First-principles data

1. BaIn [Cmcm]: HSE06 + spin-orbit coupling thermoelectric power of the undoped crystal parallel to the a axis at room temperature 1 μV K⁻¹, thermoelectric power of the undoped crystal parallel to the a axis at 600 K -17 μV K⁻¹, thermoelectric power of the undoped crystal parallel to the a axis at 900 K -34 μV K⁻¹, undoped b-axis Seebeck coefficient at room temperature 9 μV K⁻¹, undoped b-axis Seebeck coefficient at 600 K 13 μV K⁻¹, undoped b-axis Seebeck coefficient at 900 K 13 μV K⁻¹
2. yttrium orthoaluminate perovskite: rVV10 elastic stiffness constant C33 353 GPa, elastic stiffness constant C44 129 GPa, elastic stiffness constant C66 153 GPa
3. carbon tetrafluoride (CF4) [C2/c]: r²SCAN+rVV10 electron effective mass for density of states calculations 0.66 m_e, electron effective density of states (Nc) at room temperature 1.3e+19 per cm³, energy separation to the next conduction band 2.44 eV, mh* 17 m_e, hole density-of-states effective mass 30 m_e, 300 K effective density of valence-band states NV 4.1e+21 per cm³
4. ZrNbCN [Pmma]: r²SCAN ρ(300 K) 27 μΩ·cm
5. cubic ScAuSn(110) covered by orthorhombic Ti3B4(001): r²SCAN+rVV10 smallest cross-interface atomic separation 2.62 Å, interface dipole -0.44 eV
6. Mg17Ni18O36Rh [C2/m]: r²SCAN+U V/N 9 Å^3/atom
7. rock-salt KCl [Fm-3m]: r²SCAN+rVV10 and r²SCAN band center of the strongest IR absorption 155 cm⁻¹, IR intensity of the most intense mode 192 km/mol, ΣI_IR 192 km/mol, largest ωLO among the polar modes 218 cm⁻¹; vs lab value: zone-centre LO phonon = 212 cm⁻¹ (NaCl structure, electric-field-induced Raman)
8. NaMo3O8 [C2/m]: r²SCAN+U hole effective mass along the a axis 2.6 m_e, hole effective mass along [010] 6.0 m_e
9. Fe2Rb3S4 [Pnma]: r²SCAN+rVV10 net magnetization 0.0 μB/atom
10. C11H16BrClNOPt [P-1]: r²SCAN+rVV10 principal component of the electric field gradient at the chlorine site 17.2 ×10²¹ V/m², (Vxx − Vyy)/Vzz at the Cl site 0.10, magnitude of CQ(Cl) 34.0 MHz, highest nuclear quadrupole resonance frequency of chlorine 17.0 MHz
11. O3OsTl [R-3]: r²SCAN+rVV10 electron effective mass for density of states calculations 16 m_e, electron effective density of states (Nc) at room temperature 1.6e+21 per cm³, energy difference from the first conduction band to the next with the same spin 0.09 eV, mh* 1.8 m_e, hole density-of-states effective mass 5.6 m_e, 300 K effective density of valence-band states NV 3.3e+20 per cm³
12. Co4Fe [I4/mmm]: r²SCAN CIELAB lightness L* 76, CIELAB red-green coordinate a* -1, b* value -3, metric chroma C*ab 3
13. Na2BiInS4 [P2/m]: r²SCAN formation enthalpy -1.0 eV atom⁻¹
14. In2AlSb3 [I-4m2], Sb on Al's site, in the growth that favours it most: r²SCAN+rVV10 with HSE06 band edges E_form at the VBM (q = +2) 0.62 eV, E_form at the VBM (q = +1) 0.78 eV, E_form at the VBM (q = 0) 1.33 eV, E_form at the VBM (q = -1) 2.50 eV, E_form at the VBM (q = -2) 3.79 eV, E_form at the VBM (q = -3) 5.13 eV
15. CuBe [Pm-3m], spin-orbit: if heavy: linear response in r²SCAN electron-phonon coupling strength from r²SCAN with any correction for spin-orbit interaction 0.32
16. Li3N4Sr2Ta [Pnnm]: r²SCAN V/N 14 Å^3/atom